Ac2TiP2N6 [R-3m, rhombohedral] by DFT (r2SCAN) → energy above hull 25 meV/atom, cohesive energy 5.66 eV/atom, density 7.43 g/cm³, formation energy with spin-orbit coupling -1.365 eV/atom
ScCoC2 [P4/nmm], electrons by r2SCAN+SOC (remark: The undoped crystal's own electrons and holes change the coefficient by 10 μV/K or more up to 10²¹ per cm³ at 300 K, up to 10²¹ at 600 K and up to 10²¹ at 900 K, and the second set's often at heavier doping and lower temperature too. Those values hang on the overlap, and on giving electrons and holes the same relaxation time. r2SCAN can close a real gap) → Seebeck coefficient at 600 K (doping 1e+18 per cm³) -13 μV/K, Seebeck coefficient at 600 K (doping 1e+19 per cm³) -13 μV/K, Seebeck coefficient at 600 K (doping 1e+20 per cm³) -13 μV/K, Seebeck coefficient at 600 K (doping 1e+21 per cm³) -15 μV/K
Cu4Te2SeS [I-42m, tetragonal] by DFT (r2SCAN) → interband ε2 (0.5 eV) 49, interband ε2 (0.75 eV) 52, interband ε2 (1 eV) 16, interband ε2 (1.25 eV) 6.6, interband ε2 (1.5 eV) 3.6, interband ε2 (2 eV) 1.3
paralstonite barium calcium carbonate, Cl at the O position (ClO), Wyckoff position 6g (0.18, 0.65, 0.18) by r2SCAN with HSE06 band edges → zero phonon line (electron capture at charge 0) 3.19 eV, relaxation energy (electron capture at charge 0) 2.78 eV, mean phonon energy (electron capture at charge 0) 71 meV, lower bound on the Huang Rhys factor (electron capture at charge 0) 39.0, classical barrier to nonradiative capture (electron capture at charge 0) 0.01 eV
Sr3WO6 [P21/c], O vacancy, site 4e at 0.39 0.05 0.28, in the growth that favours it most by r2SCAN with HSE06 band edges (remark: further charges may be stable; From another starting structure this defect rearranged the whole cell, so a lower form exists, its energies are upper limits, and its levels may be wrong) → formation energy with Fermi level at valence band top (charge +2) -5.25 eV, formation energy with Fermi level at valence band top (charge +1) -1.74 eV, formation energy with Fermi level at valence band top (charge 0) 2.36 eV
CuIn2AsTe2 [I-4m2, tetragonal], valence-band holes by HSE06+SOC → highest power factor over relaxation time (600 K) 15 ×10¹⁰ W/(m K² s), highest power factor over relaxation time (900 K) 28 ×10¹⁰ W/(m K² s)
Cu2CdGeSeS3 [Cm, monoclinic] by r2SCAN+SOC (remark: The undoped crystal's own electrons and holes change the coefficient by 10 μV/K or more up to 10¹⁸ per cm³ at 600 K and up to 10¹⁹ at 900 K, and the second set's often at heavier doping and lower temperature too. Those values, of which some even have their sign reversed, hang on the gap, and on giving electrons and holes the same relaxation time. r2SCAN usually makes a gap too narrow. HSE06 gives these bands a gap of 1.40 eV) → undoped conductivity over relaxation time (best conducting, 600 K) 0.018 ×10¹⁸ per Ω m s, undoped conductivity over relaxation time (best conducting, 900 K) 0.23 ×10¹⁸ per Ω m s, undoped conductivity over relaxation time (second, 600 K) 0.016 ×10¹⁸ per Ω m s, undoped conductivity over relaxation time (second, 900 K) 0.20 ×10¹⁸ per Ω m s, undoped conductivity over relaxation time (third, 600 K) 0.015 ×10¹⁸ per Ω m s, undoped conductivity over relaxation time (third, 900 K) 0.20 ×10¹⁸ per Ω m s
Nb-Cr-Ir compound Nb2Cr3Ir [P63/mmc, hexagonal] by DFT (r2SCAN) → states at the Fermi level 0.82 per eV per atom
Zr4CN3 [R-3m, rhombohedral] by DFT-LDA → density of states within about 0.2 eV of the Fermi level 0.305 states/eV per atom
PdSnS4 [P2/m] by r2SCAN+rVV10 → electron mass (along b) 0.36 m_e, electron mass (at 8° from [10−1]) 0.43 m_e, electron mass (at 9° from [101]) 0.55 m_e
ZnInGaSe3S [P1, triclinic], temperature: 600 K by r2SCAN+rVV10 → frequency below which heat is carried (50%) 36 cm-1, frequency below which heat is carried (90%) 64 cm-1
CaLaPdGe2 (calcium lanthanum palladium germanide) [C2/m, monoclinic] by DFT (r2SCAN) → resistivity times mean free path along worst axis 53.6 ×10⁻¹⁶ Ω m²
vanadium disulfide (VS2) [Fmm2, orthorhombic] by r2SCAN+rVV10 (remark: has imaginary modes) → most imaginary phonon frequency -23 cm-1
La-Cu-Ga compound La3Cu2Ga7 [R-3m, rhombohedral] by DFT (r2SCAN) → bulk modulus 82 GPa
Mg2ZnSe2S [Cmc21, orthorhombic], valence-band holes by HSE06+SOC → highest power factor over relaxation time (300 K) 6.8 ×10¹⁰ W/(m K² s), highest power factor over relaxation time (600 K) 19 ×10¹⁰ W/(m K² s), highest power factor over relaxation time (900 K) 31 ×10¹⁰ W/(m K² s)
Ag-In compound Ag2In [Pnma, orthorhombic] by hybrid DFT (HSE06) (remark: doubtful: it includes the strain energy of another functional's geometry) → formation energy -0.1 eV/atom